Calculated properties

| Compound | Space group | Case | Theory | Remark | Surface electron affinity χ [eV] |
|---|---|---|---|---|---|
| alpha-lanthanum sesquisulfide(201) surface | - | terminated by a half layer of S, with S (out of LaS), a half layer of La, La (out of LaS), a half layer of S and S beneath, from the bulk band edges | r2SCAN+rVV10 | - | 4.0 |
| HfTiPt<sub>2</sub>Se<sub>8</sub> | C2 | freestanding sheet, 2 ML | HISS | doubtful: the k-points may have missed a band edge, or a crossing of bands | 4.6 |
| sodium manganese pyrophosphate(01-1) surface | P-1 | NaO-terminated, with O beneath, from the bulk band edges | HSE06 hybrid DFT | - | 1.3 |
| Ca2CdSb2 | Pnma | (100) surface, 10.7 Å film | DFT (PBEsol) | - | 2.5 |